DFT results

CaHgIn2 (Cmcm) by r2SCAN meta-GGA -> unit cell volume 416.6 Å³, number of atoms in the cell 16, volume per atom 26.04 Å³
Ba3MgO4 (Pm-3m) by vdW-DF2 -> unit cell volume 167.0 Å³, number of atoms in the cell 8, volume per atom 20.88 Å³
Ag2CuSbSe4 (I-42m) by r2SCAN+rVV10 -> cell volume V (16 atoms) 405.1 Å³
Th3P4-type hafnium(IV) nitride by PET-OMat-S (machine-learned potential) -> conventional cell volume (28 atoms) 302.7 Å³
Li2CuSi2 (I4_1/amd) by r2SCAN meta-GGA -> cell volume (Z = 4) 282.6 Å³
Ca2CuTeO6 (P2_1/c) by r2SCAN+U -> unit cell volume 235.2 Å³, number of atoms in the cell 20
BaB2S2O10 (P3221) by r2SCAN meta-GGA -> volume of the conventional unit cell (45 atoms) 600.8 Å³
CoPd2TlH (Pmmm) by r2SCAN meta-GGA -> volume of the unit cell (5 atoms) 65.90 Å³, volume per atom 13.18 Å³
Ba16Sr7PtU8O48 (P-1) by HSE06 hybrid DFT -> volume of the conventional unit cell (80 atoms) 1370 Å³
finnemanite (Pb5As3O9Cl) by r2SCAN+rVV10 -> unit cell volume 643.0 Å³, number of formula units Z 2
AuNiIn (P6_3/mmc) by DFT (PBEsol) -> volume of the conventional unit cell (Z = 2) 94.32 Å³, volume per atom 15.72 Å³
Pt2Ni3Si2 (C2/m) by r2SCAN-L -> volume of the unit cell (Z = 2) 176.0 Å³
RbAg2VO4 (I-42m) by r2SCAN meta-GGA -> unit cell volume (16 atoms) 253.1 Å³
Pt4Se3S (I-42m) by r2SCAN meta-GGA -> unit-cell volume (16 atoms) 334.3 Å³, volume per atom 20.89 Å³
HfTa2Si6 (C222) by SevenNet-0 (machine-learned potential) -> unit cell volume (Z = 2) 271.8 Å³
InSbSTe2 (R3m) by PBE+D3(BJ) -> volume of the unit cell (hexagonal axes) 423.5 Å³, number of atoms in the cell 15, volume per atom 28.23 Å³